DFT results

When Rh4PdB2 [Ima2] is calculated with r²SCAN, the magnetic polarization J is 0.067 T and the spin polarization at the Fermi level is -9 %.
We ran r²SCAN on AlPSeS3 [P1, no. 1] and found that its splitting of the top two valence bands is 0.51 eV.
We ran r²SCAN+rVV10 on the cementite-type Cr3C (010)/trigonal La2O3 (0001) interface and found that its d_min (film–substrate) is 1.87 Å and its interface dipole (ID) is 1.85 eV.
We ran r²SCAN+rVV10 shifted to the HSE06 gap on Cs2PbHg2Te4 [C2/m] and found that its calculated onset–gap separation (E_onset − E_gap) is 0.39 eV, its direct absorption onset at α = 10 μm⁻¹ is 2.29 eV, its 589 nm absorption coefficient due to k-conserving transitions is 6.5 per μm and its ideal solar cell efficiency for a 0.5 μm thick absorber with direct absorption only is 21.3 %.
When CrIr [P4/mmm] is calculated with PBEsol+DMFT, the highest long-lived on-site d-electron moment in the paramagnetic (PM) phase is 0.577 μB, the maximum equal-time d-shell moment is 2.127 μB and the quasiparticle mass enhancement is 1.476.
We ran GW (G0W0 from PBE) on 3C-silicon carbide [F-43m, no. 216] (+2% biaxial strain in the (111) plane, other dimensions held) and found that its calculated smallest direct gap is 5.424 eV. Measurements on unstrained SiC (3C, F-43m) find a smallest direct gap of 6.0 eV (298 K).
We ran HSE on substitutional iron on the aluminum site in CdAl4Sb4S [R3m, no. 160] (site 3a at 0 0 0.39) and found that its acceptor ionization energy (0/-) is 0.29 eV and its (0/-) level's depth below the conduction band minimum is 1.05 eV.
We ran r²SCAN with HSE06 band edges on α-lithium oxide (remark: only lower bounds) and found that its n-type pinning energy below the conduction band minimum is 1.56 eV.
We ran r²SCAN on LiAg2Si [Fm-3m, no. 225] and found that its minimum optical phonon frequency ω_min at the Γ point (imaginary modes negative) is 96.31 cm⁻¹, its electron-phonon mass enhancement parameter λ is 0.376 and its electronic mean free path at T = 300 K is 13.34 nm.
When AgCuZnAl [F-43m] is calculated with GGA-PBEsol (remark: without LO-TO splitting), the highest Γ-point phonon frequency is 244 cm⁻¹.
When DyCuGe [P63mc, no. 186] is calculated with r²SCAN, the reflectance at 450 nm is 45 %, the reflectance at 550 nm is 60 %, the reflectance at 633 nm is 62 % and the reflectance at 650 nm is 61 %.
When Zr2RhPd5 [Pbam, no. 55] is calculated with r²SCAN, the nearest-neighbour bond length d(Zr–Rh) is 2.74 Å, the nearest-neighbour bond length d(Zr–Pd) is 2.79 Å and the Pd–Pd nearest-neighbor distance is 2.80 Å.
We ran r²SCAN+rVV10 on the cubic LiBr (100)/rock-salt LiI (100) interface and found that its interfacial work of separation is 0.185 J/m2, its d_min (film–substrate) is 2.80 Å and its interface dipole (ID) is -0.322 eV.
When Rb2CaThO4 [P2/m] is calculated with r²SCAN, the volume per atom is 18.4 Å³/atom.
When ordered GaTa0.5Nb0.5O4 [P2, no. 3] is calculated with HSEsol+SOC, the Debye temperature derived from elastic moduli is 553.4 K.
We ran r²SCAN+rVV10 on YSb4Te7 [P-3m1] and found that its Te 5p electron count per atom (filled states) is 4.3 and its centre of gravity of the occupied Te 5p states with respect to the Fermi energy is -3.58 eV.
When Ca4TeSF4 [Cmmm] (-1.2% uniaxial strain along [010]) is calculated with GGA-PBEsol, the lowest photon energy hν with α ≥ 10 μm⁻¹ is 3.131 eV, the R(589 nm) is 16.90 %, the real part of the complex refractive index at 589 nm is 2.396, the extinction coefficient k at 589 nm is 0.000, the real part of the complex refractive index at 193 nm is 1.510 and the extinction coefficient k at 193 nm is 1.542.
When HfV4W [F-43m, no. 216] is calculated with r²SCAN, the average Hf Bader charge is 1.26 e, the average V Bader charge is -0.01 e and the average W Bader charge is -1.23 e.
When Na3AgF3Br [Pm-3m, no. 221] is calculated with r²SCAN, the minimum optical phonon frequency ω_min at the Γ point (imaginary modes negative) is -93.20 cm⁻¹, the mean clamped-ion dielectric constant is 2.460, the polarization-averaged long-wavelength refractive index is 1.568 and the birefringence n∥ − n⊥ relative to the optic axis is 0.000.
When Ti2Mo2Ru [I4/mmm, no. 139] (-2.4% uniaxial strain along [100]) is calculated with r²SCAN, the c-axis lattice parameter is 15.81 Å, the mass density is 8.600 g/cc, the mean nearest-neighbour distance is 2.652 Å, the distance from ruthenium to the closest atom in its first coordination shell is 2.660 Å, the maximum distance from Ru to its first-shell neighbors is 2.660 Å and the mean transverse normal strain is 0.541 %.
We ran GGA-PBEsol on boron subphosphide [R-3m, no. 166] and found that its low-frequency dielectric constant is 7.9.
When BaGd2ZnO5 [Pnma, no. 62] is calculated with revPBE+D3, the net magnetization is 0.00 μB/atom.
We ran HSE on a randomly substituted solid solution of Cd0.5Mg0.5CN2 [R-3m, no. 166] and found that its calculated band-gap energy is 4.03 eV.
When La3Ni2Cu2Si4 [Immm] is calculated with r²SCAN, the average La Bader charge is 1.51 e, the average Ni Bader charge is -0.52 e, the average Cu Bader charge is -0.57 e and the average Si Bader charge is -0.58 e.